* SrCr2SnO6 (Amm2, No. 38): PBE+U unit cell volume 238.0 Å³, number of atoms in the cell 20